Calculations on ZnTa2N4 (Pnma, orthorhombic) with r2SCAN yield an energy of formation of -0.92 eV per atom.
Calculations on Ba2AgZn4In3 (P-4m2) with r2SCAN yield a reflectance (450 nm) of 53 %, a reflectance (550 nm) of 61 %, a reflectance (633 nm) of 63 % and a reflectance (650 nm) of 64 %.
With HSE06, we obtain for the (023) surface plane of karrooite (magnesium dititanate) (O-terminated, with O and O beneath, from the bulk band edges) a surface electron affinity of 3.73 eV.
Calculations on a Eu(Zn) center in MgZn2S3 (Imm2, orthorhombic) (growth conditions giving the lowest defect formation energy) with r2SCAN with HSE06 band edges yield a formation energy with Fermi level at valence band top (charge +1) of 0.53 eV, a formation energy with Fermi level at valence band top (charge 0) of 1.61 eV and a formation energy with Fermi level at valence band top (charge -1) of 5.87 eV.